Computed values

hybrid DFT (HSE06) run on As1 Ru1 Te1(0 0 1) slab (P21/c, monoclinic), top layer Te, then As, from the bulk band edges finished: surface ionization energy = 5.39 eV